First-principles data

crystal  symmetry  system  theory  result  measured
Sr2PbCdCl8  P2/m  -  HSE06  calculated band gap Eg 4.88 eV  -
K(H2SeO3)(HSeO3)  P2_1/c  -  r2SCAN+rVV10  E_hull 0.0 meV per atom; cohesive energy per atom 3.67 eV per atom; density 3.25 g/cm3  K(H2SeO3)(HSeO3) (I, Pbcn): density 3.01 g/cm³ (298 K)
wurtzite-stannite Ag2ZnGeS4  -  -  r2SCAN  per-axis rms displacement of Ag atoms from equilibrium at 0 K 0.055 angstrom; per-axis rms displacement of Zn atoms from equilibrium at 0 K 0.050 angstrom; per-axis rms displacement of Ge atoms from equilibrium at 0 K 0.042 angstrom; per-axis rms displacement of S atoms from equilibrium at 0 K 0.053 angstrom  -
AsSeI  P2_1/c  at 300 K  r2SCAN+rVV10  median group velocity vg of the heat carriers in the most thermally resistive direction 0.81 km s⁻¹; median heat-carrier lifetime in the least thermally conductive direction 16 ps  -
AgBiCo2F8  Cmmm  -  r2SCAN+U  VB1–VB2 splitting in the spin channel of the VBM 0.00 eV  -
film of SnS(100) on ZnTe(110)  -  -  r2SCAN+rVV10 with HSE06 band edges  Ev(SnS) - Ev(ZnTe) 0.55 eV  -
Ba3Ru2O9  R-3c  -  r2SCAN  Bader volume averaged over Ba sites 22.3 Å^3; Bader volume averaged over Ru sites 9.4 Å^3; Bader volume averaged over O sites 12.8 Å^3  -
Ti3WN4  Pm-3m  -  r2SCAN  density 8.28 g/cm3; cohesive energy per atom 6.59 eV per atom; D(EF) 0.49 per eV per atom  -